First-principles data

r2SCAN+U gives CoPtO4 [Fdd2] an elastic tensor component C44 of 128 GPa, an elastic tensor component C55 of 110 GPa and an elastic tensor component C66 of 217 GPa. HSE06 predicts that the (Mg_Ga–O_P) defect complex in zincblende GaP [No. 216] has an E_b for Mg_Ga′ + O_P^• ⇌ (Mg_Ga-O_P)^× (> 0 is attractive) of 1.39 eV, an E_b for Mg_Ga′ + O_P^× ⇌ (Mg_Ga-O_P)′ (> 0 is attractive) of 1.10 eV and an E_b for Mg_Ga′ + O_P′ ⇌ (Mg_Ga-O_P)′′ (> 0 is attractive) of 0.73 eV. HSE06 gives Ce1 Co3 F12 Na2 [No. 166] a calculated E_g of 2.6 eV. r2SCAN predicts that Au8 Ga3 Sr3 [No. 12] has a DOS at the Fermi level (SOC included) of 0.36 per eV per atom. HSE06 predicts that Cu1 I2 Li4 N1 [No. 71] (remark: without LO-TO splitting) has a maximum zone-center phonon frequency (no LO-TO splitting) of 614 cm⁻¹. r2SCAN+rVV10 shifted to the HSE06 gap predicts that PbSe2 [Pnnm] has a calculated absorption onset relative to the band gap of 0.39 eV, a direct optical absorption onset E_onset at 10 μm⁻¹ of 1.14 eV, an α_dir(589 nm) of 18 per μm and an ideal solar conversion efficiency of a 0.5 micron thick PV cell without phonon-assisted absorption of 16.9 %. r2SCAN+rVV10 gives P3 Sb1 Te4 Y8 [No. 166] a real part ε_1 of the complex permittivity for 633 nm light of 6.6 and an imaginary dielectric function ε_2(633 nm) of 5.4. strained cells' stresses (r2SCAN+rVV10) predicts that In2 S3 Te1 Zn1 [No. 10] has a longitudinal modulus used as AMSET input of 61 GPa. r2SCAN+rVV10 with HSE06 band edges gives F on Se's site in Ag2InAlSe4 [I-4] (in the growth that favours it most) a defect formation energy at the valence band maximum (q = +1) of 1.02 eV and a defect formation energy at the valence band maximum (q = -1) of 3.04 eV. HSE06 predicts that the V_Cd defect in Ag2 Cd1 O4 [No. 88] has a (-/0) thermodynamic transition level above the valence band edge of 0.91 eV, a (-/0) thermodynamic transition level below the conduction band edge of 1.24 eV, a (2-/-) thermodynamic transition level above the valence band edge of 1.11 eV and a (2-/-) thermodynamic transition level below the conduction band edge of 1.05 eV. r2SCAN+rVV10 gives Ta5N6(0001) covered by Sb2Te(0001) an interfacial work of separation of 1.82 J/m2, a shortest distance across the interface of 2.81 Å and a work function of the film minus that of the substrate of 0.75 eV. r2SCAN+rVV10 shifted to the HSE06 gap predicts that Al2SeSBr2 [Cm] has an index of refraction at 58° to the a-axis for a wavelength of 589 nm of 2.00, a b-axis refractive index at 589 nm of 2.07 and a principal refractive index at 589 nm (axis inclined 32° to c) of 2.09. r2SCAN predicts that In1 Pd2 Y1 [No. 194] has a ratio of absorption cross-section to particle volume for a small sphere suspended in water at wavelengths of 400 to 700 nm of 27 μm²/μm³ and a ratio of absorption cross-section to particle volume for a small sphere suspended in water at wavelengths of 700 to 1350 nm of 5.3 μm²/μm³. r2SCAN predicts that ordered Sc2Mg0.5Zn2.5 [No. 123] has a magnetic moment of 0.0 Bohr magnetons per atom. r2SCAN predicts that Mg1 Mn1 Zr2 [No. 123] has a worst-axis ρ_0λ of 19.5 ×10⁻¹⁶ Ω m² and a transport spin polarization of 30 %. r2SCAN gives BaCuO2Br [Cmcm] a number of 4p electrons per bromine atom in filled states of 5.8 and a bromine 4p band centre (filled states only, valence band top at zero) of -1.35 eV. PBEsol predicts that Mo1 V1 [No. 221] (remark: without LO-TO splitting) has a maximum zone-center phonon frequency (no LO-TO splitting) of 299 cm⁻¹. HSE06 predicts that Ba2Zr3S8 [C2/m] has a calculated E_g of 2.4 eV. r2SCAN+U predicts that O7 P2 V1 Zn1 [No. 2] has a hull distance of 20 meV atom⁻¹ and a D_calc of 3.91 g cm⁻³. Experiment gives SrWO4 (I41/a) a refractive index of 1.8719 (at 589 nm, along c). HSE06+BSE predicts that scheelite SrWO4 [I41/a] has a binding energy of the lowest zero-momentum exciton of 1.859 eV, an optical gap (lowest bright exciton) of 4.588 eV and a refractive index at 589 nm including excitonic effects of 1.938. HSE06 predicts that Ca8Mn3N8 [C2/m] has a calculated E_g of 0.0 eV. r2SCAN+rVV10 with HSE06 band edges predicts that Zn-site vanadium in ordered Cd0.5Zn0.5Te [No. 115] (at the allowed chemical potentials that minimize its formation energy) has a defect formation energy at the valence band maximum (q = +2) of 0.64 eV, a defect formation energy at the valence band maximum (q = +1) of 0.28 eV, a defect formation energy at the valence band maximum (q = 0) of 1.03 eV and a defect formation energy at the valence band maximum (q = -1) of 3.14 eV. r2SCAN gives Cu13 Ge3 Mo1 S16(110) surface [No. 218] (terminated by Cu3GeS4 over Cu3GeS4 and Cu4MoS4) a WF of 5.4 eV. r2SCAN gives Ba1 F6 Ni1 [No. 166] a ΔE_f of -2.8 eV/atom.